First-principles data

Compound, Symmetry, System, Theory, Activation energy for titanium migration by the vacancy mechanism along the most favourable path [eV]
hexagonal Sc3Ti2Ge3, No. 193, "ion: Ti, by: vacancy, directions: 1", "r2SCAN (on a learned potential's structures, which DFT didn't relax again where its forces were small, with any size correction from that potential's own relaxations)", 1.70